Calculated properties

Within optPBE-vdW, tetragonal Fe₃Zn in No. 139 (remark: another spin order may be lower) is found to have a net moment of 7.02 μB per formula unit.
tetragonal PbMnSe₂ in No. 141 was studied in GGA-PBE, where its magnetic moment per formula unit equals 0.00 μB.
Within r2SCAN+rVV10, LaCo2As3 in P-1 is found to have a magnetic moment per formula unit of 0.52 μB.
rhombohedral K₃AuTe₂ in No. 167 was studied in r2SCAN+rVV10, where its net magnetic moment equals 0.00 μB/formula unit.
Within r2SCAN+D3(BJ), GdAs in Fm-3m (remark: other calculations of this phase find no net moment) is found to have a net magnetic moment of 7.00 μB/formula unit.
tetragonal BaCrO₄ in No. 88 was studied in r2SCAN+rVV10, where its net moment equals 0.00 μB/formula unit.
KV4O8 in I4/m was studied in r²SCAN, where its magnetic moment per formula unit equals 5.00 μB.
Within r2SCAN+U, monoclinic Na₃Sr₂Bi₅Ni₂O₁₈ in No. 8 (remark: the magnetic order is undecided) is found to have a total magnetic moment of 3.86 μB per formula unit.
Within r2SCAN+rVV10, monoclinic K₃Al₂As₃ in No. 11 is found to have a magnetic moment of 0.00 μB/formula unit.
Within GGA-PBEsol, monoclinic Pd₃Ni in No. 15 (remark: another spin order may be lower) is found to have a magnetic moment of 1.95 μB per formula unit.
Within GGA-PBE, Zr2Ni2AlSb in P-4m2 is found to have a magnetic moment per formula unit of 0.00 μB.
Within HSE, tetragonal CuZn₂Au₃Si₂Te₈ in No. 81 is found to have a magnetic moment per formula unit of 0.00 μB.